First-principles data

Crystal & Space group & Case & Theory & Remark & Work function Φ [eV] \\
\hline
Pt$_{2}$AcSi$_{2}$ & C2/m, No. 12 & (010) surface plane & r2SCAN meta-GGA & - & 3.88 \\
OsRb$_{2}$Br$_{6}$ & Fm$\bar{3}$m, No. 225 & (111) surface plane, 11.9 Å slab & r2SCAN meta-GGA & - & 5.09 \\
Pt$_{3}$TaS$_{8}$ & - & 2D form & DFT (PBE) & - & 5.13 \\
AlYGe & Cmcm, No. 63 & (100) surface plane, 4.1 Å slab & DFT-LDA & - & 3.79 \\
beta-molybdenum digermanide & - & (001) surface plane, 16.4 Å slab & rSCAN & - & 4.55 \\
NiPtRu$_{2}$ & P4mm, No. 99 & (110) surface plane, 5.7 Å slab & r2SCAN meta-GGA & - & 5.02 \\
VSSe & - & 2D form, fixed MoSSe cell & DFT (PBE) & doubtful & 5.75 \\
PtLa & Pm$\bar{3}$m, No. 221 & (110) surface plane & r2SCAN+rVV10 & - & 2.70 \\
Co$_{2}$CSe & Pmn2$_{1}$, No. 31 & (100) surface plane, 7.0 Å slab & DFT (PBE) & - & 5.14 \\
scandium monoantimonide & - & slab cut parallel to the (001) plane, about 12 Å thick, with yttrium in place of the outermost scandium & DFT (PBE) & - & 4.05 \\
AcRu2B2 & Fddd & (110) surface & r2SCAN meta-GGA & - & 3.90 \\
gamma-TiAl & P4/mmm & (110) surface, 10.0 Å film & DFT (PBE) & - & 4.04 \\